DFT results

Sc3FeGa3Sn2 (P-62m, #189) by PBEsol+DMFT => electronic heat capacity coefficient γ 6.984 mJ/(mol K²)
HfNbSe2Te2 (P-3m1, #164), using the HfTiSe2Te2 cell parameters by PBEsol+DMFT => electronic heat capacity coefficient γ 11.004 mJ/(mol K²)
Ni5CuIn2 (R-3m, #166) by PBEsol+DMFT => electronic heat capacity coefficient γ 20.160 mJ/(mol K²)
Pt3Ga, film, in (101) orientation,, thickness of about 9 Å, with substitution of the outermost Pt by Ni by PBEsol+DMFT => electronic heat capacity coefficient γ 16.620 mJ/(mol K²)